First-principles data

| formula | symmetry | system | method | remark | result |
|---|---|---|---|---|---|
| Ba2LaAl2Sb4 | C2/m | - | r2SCAN+rVV10 | - | avg. Bader vol. (Ba) 30.4 Å3; avg. Bader vol. (La) 24.1 Å3; avg. Bader vol. (Al) 12.8 Å3; avg. Bader vol. (Sb) 46.5 Å3 |
| monoclinic C9H14O5 | P21, no. 4 | - | r2SCAN+rVV10 | - | mean net atomic charge of C from Bader analysis 0.50 e; mean net atomic charge of H from Bader analysis 0.09 e; mean net atomic charge of O from Bader analysis -1.15 e |
| AgIr2O5 | P2/m | - | r2SCAN | - | ρ_calc 10.46 g cm⁻³; atomisation energy per atom 4.68 eV/atom; DOS at the Fermi level 0.555 per eV per atom |
| ScZr2Al | I-4m2 | - | r2SCAN | - | nearest-neighbour Sc–Zr distance 3.05 Å; nearest-neighbour Zr–Al distance 3.05 Å |
| NaIn3P2Se2 | P-4m2 | - | PBEsol+D3(BJ) | - | average volume per atom 26.8 Å3/atom |
| wurtzite-derived Mg2PN3 | - | - | r2SCAN shifted to the HSE06 gap | - | refractive index n_a at 589 nm 2.00; RI at 589 nm (along b) 1.98; real part of the refractive index for E ∥ c at 589 nm 1.99 |
| RbScC2O6 | R-3 | - | HSE06+BSE | - | binding energy of the first direct exciton 1.706 eV; E_X (lowest bright state) 4.551 eV; index of refraction at 589 nm (excitons included) 1.754 |
| monoclinic Tl2Co3F8 | C2/m, no. 12 | - | r2SCAN+U+rVV10 | - | effective mass m_n* for electrons 3° away from the c axis 0.83 m0; electron effective mass along the b axis 1.0 m0; conduction-band effective mass 3° off the bc-plane normal 4.8 m0 |
| trigonal KCdNpCl6 | P-31c, no. 163 | - | r2SCAN+U | - | centroid of the occupied Np 5f PDOS (E_VBM = 0) -0.21 eV; Cl 3p orbital occupancy per atom 5.5; centroid of the occupied Cl 3p PDOS (E_VBM = 0) -2.98 eV |
| cubic CaPtSi | P213, no. 198 | - | r2SCAN | - | average volume per atom 21.3 Å3/atom |
| thortveitite-type In2Ge2O7 | C2/m | +1% biaxial strain in the (001) plane | PBEsol | without LO-TO splitting | highest phonon wavenumber at q = 0 (without LO–TO splitting) 972 cm^-1 |
| rhombohedral Ti2AgAl3 | R-3m, no. 166 | - | r2SCAN | - | ρλ figure of merit along the worst transport axis 22.2 ×10⁻¹⁶ Ω m²; degree of spin polarization of the current -48 % |
| KTaO3–KxNa1−xTaO3 (x = 0.5) heterointerface on PbTiO3(001) | - | - | a dielectric-dependent hybrid with spin–orbit coupling | this method failed a lab check: barrier for electrons | E_c(second layer) - E_c(first layer) 0.140 eV |
| rhombohedral Ge6PbSe8 | R-3, no. 148 | - | rev-vdW-DF2 | - | DOS within ~0.4 eV of E_F 0.387 states/eV per atom |
| Pt3In8Ga | Pm-3m | - | PBEsol | without LO-TO splitting | highest phonon wavenumber at q = 0 (without LO–TO splitting) 168 cm^-1 |
| monoclinic In7Sn4Bi | C2/m, no. 12 | - | r2SCAN | - | reflectance (λ = 450 nm) 85 %; reflectance (λ = 550 nm) 83 %; reflectance (λ = 633 nm) 82 %; reflectance (λ = 650 nm) 81 % |
| rhombohedral LiLaTe2 | R-3m, no. 166 | - | HSE06 | - | calculated energy gap 1.47 eV |
| Nb3Al2C (100) deposited on ScN (100) | - | - | r2SCAN+rVV10 | this method failed a lab check: work of separation | work of separation 2.53 J m⁻² |
| orthorhombic AgC6F5 | Cmcm, no. 63 | - | GW (G₀W₀@r2SCAN) | - | calculated minimum direct band gap 5.39 eV; Z(VBM) 0.79; CBM quasiparticle weight Z 0.81; calculated electronic band gap E_g with SOC included 4.81 eV; calculated direct gap E_g,dir with spin-orbit coupling included 5.37 eV |
| monoclinic RbYMnWO6 | P21, no. 4 | - | r2SCAN+U | - | calculated energy gap 2.60 eV |
| rhombohedral Na4HgSb2 | R-3m, no. 166 | - | r2SCAN+rVV10 | - | calculated energy gap 0.95 eV |
| monoclinic C2H8MgN2O4S2 | P21/c, no. 14 | at 8 GPa | HSE06+BSE | - | binding energy of the first direct exciton 1.752 eV; index of refraction at 589 nm (excitons included) 1.888 |
| GaVO4 | P1 | - | SOGGA | - | calculated energy gap 2.30 eV |
| anti-Ruddlesden–Popper Ca4Bi2O | - | Be_i | the study of a defect in DD-RSH-CAM (with r2SCAN+rVV10's lattice and size correction) | - | donor level below the CBM (DD-RSH-CAM) 0.27 eV; DD-RSH-CAM energy separation between the deepest defect level and the nearer of the VBM and CBM 0.27 eV |
| gamma-Li3VO4 | - | - | r2SCAN | - | first moment of the normalized lithium partial phonon density of states 408 cm^-1; first moment of the normalized vanadium partial phonon density of states 419 cm^-1; first moment of the normalized oxygen partial phonon density of states 442 cm^-1 |
| rhombohedral Cs2K2HgSb2 | R-3m, no. 166 | - | r2SCAN+rVV10 | - | ΔE(VB1–VB2) 0.14 eV |
| BaPd5Ge3 | Cmcm | - | r2SCAN | - | nearest-neighbour Pd–Ge distance 2.42 Å; nearest-neighbour Ba–Ge distance 3.46 Å |
| cubic YGaF6 | Fm-3m, no. 225 | +2% biaxial strain in the (001) plane, other dimensions held | PBEsol | - | total (electronic + ionic) dielectric constant 6.5 |
| Nb8Mo | I4/mmm | - | r2SCAN | metallic, and in good metals electrons carry most of the heat | bulk-to-shear modulus ratio 11.3; longitudinal sound velocity v_L 4.82 km/s; sound velocity v_T (shear mode) 1.36 km/s; average sound speed v_avg 1.55 km/s; Debye temp. 177 K; lower limit of lattice thermal conductivity 0.62 W m⁻¹ K⁻¹ |
| tetragonal Cu5GeP | P4/mmm, no. 123 | - | r2SCAN | - | nearest-neighbour Cu–P distance 2.34 Å; Cu–Cu nearest-neighbor distance 2.57 Å; nearest-neighbour Cu–Ge distance 2.57 Å |
| BaSnN2 | I-42d | - | r2SCAN shifted to the HSE06 gap | - | refractive index at 589 nm (E ⊥ c) 2.63; real part of the refractive index for E ∥ c at 589 nm 2.50 |
| rhombohedral Ag12ZnAl6 | R-3, no. 148 | - | r2SCAN | metallic, and in good metals electrons carry most of the heat | bulk-to-shear modulus ratio 3.30; longitudinal sound velocity v_L 4.31 km/s; sound velocity v_T (shear mode) 2.00 km/s; average sound speed v_avg 2.25 km/s; Debye temp. 264 K; lower limit of lattice thermal conductivity 0.72 W m⁻¹ K⁻¹ |